Computed values

1. YCrIrO6 in P-31c: r2SCAN+U electrons per atom (filled shells, Y 4d) 1.0, band centre from the valence band top (filled shells, Y 4d) -3.97 eV, electrons per atom (filled shells, Cr 3d) 4.0, band centre from the valence band top (filled shells, Cr 3d) -2.47 eV, electrons per atom (filled shells, Ir 5d) 6.1, band centre from the valence band top (filled shells, Ir 5d) -4.90 eV
2. BiPdIrO6 in P4_2nm: r2SCAN electrons per atom (filled shells, Bi 6s) 1.4, band centre from the Fermi level (filled shells, Bi 6s) -9.20 eV, electrons per atom (filled shells, Bi 6p) 1.1, band centre from the Fermi level (filled shells, Bi 6p) -5.63 eV, electrons per atom (filled shells, Pd 4d) 8.1, band centre from the Fermi level (filled shells, Pd 4d) -3.89 eV
3. Ba2Pt2Sb in C2/c: r2SCAN+rVV10 electrons per atom (filled shells, Sb 5p) 4.1, band centre from the Fermi level (filled shells, Sb 5p) -2.95 eV
4. FeCo2Pt in I4/mmm: r2SCAN electrons per atom (filled shells, Fe 3d) 6.6, band centre from the Fermi level (filled shells, Fe 3d) -3.11 eV, electrons per atom (filled shells, Co 3d) 7.7, band centre from the Fermi level (filled shells, Co 3d) -2.72 eV, electrons per atom (filled shells, Pt 5d) 9.0, band centre from the Fermi level (filled shells, Pt 5d) -4.18 eV
5. La3CoAlS7 in P6_3: r2SCAN electrons per atom (filled shells, S 3p) 4.8, band centre from the valence band top (filled shells, S 3p) -2.33 eV
6. Pt3ZnB in C2/m: r2SCAN electrons per atom (filled shells, Pt 5d) 9.0, band centre from the Fermi level (filled shells, Pt 5d) -3.64 eV, electrons per atom (filled shells, Zn 3d) 10, band centre from the Fermi level (filled shells, Zn 3d) -7.23 eV, electrons per atom (filled shells, B 2p) 2.5, band centre from the Fermi level (filled shells, B 2p) -5.41 eV
7. Ba6PdAgAu2 in R3: r2SCAN electrons per atom (filled shells, Au 5d) 9.9, band centre from the Fermi level (filled shells, Au 5d) -4.78 eV
8. verbeekite (PdSe2): r2SCAN electrons per atom (filled shells, Pd 4d) 9.0, band centre from the valence band top (filled shells, Pd 4d) -2.87 eV, electrons per atom (filled shells, Se 4p) 4.2, band centre from the valence band top (filled shells, Se 4p) -3.59 eV
9. AsAtO5 in Cc: r2SCAN electrons per atom (filled shells, O 2p) 4.9, band centre from the valence band top (filled shells, O 2p) -2.62 eV
10. RbRe2O2F9 in P2/c: r2SCAN+rVV10 electrons per atom (filled shells, Rb 4p) 6.0, band centre from the valence band top (filled shells, Rb 4p) -9.09 eV, electrons per atom (filled shells, Re 5d) 3.8, band centre from the valence band top (filled shells, Re 5d) -6.28 eV, electrons per atom (filled shells, O 2p) 4.4, band centre from the valence band top (filled shells, O 2p) -5.01 eV
11. NiCuAu4 in C2/m: r2SCAN electrons per atom (filled shells, Ni 3d) 8.9, band centre from the Fermi level (filled shells, Ni 3d) -1.34 eV, electrons per atom (filled shells, Cu 3d) 9.8, band centre from the Fermi level (filled shells, Cu 3d) -2.38 eV, electrons per atom (filled shells, Au 5d) 9.7, band centre from the Fermi level (filled shells, Au 5d) -4.58 eV
12. CaScNi2Ga in Imm2: r2SCAN electrons per atom (filled shells, Sc 3d) 1.8, band centre from the Fermi level (filled shells, Sc 3d) -1.81 eV, electrons per atom (filled shells, Ni 3d) 8.9, band centre from the Fermi level (filled shells, Ni 3d) -1.90 eV, electrons per atom (filled shells, Ga 4s) 1.4, band centre from the Fermi level (filled shells, Ga 4s) -6.82 eV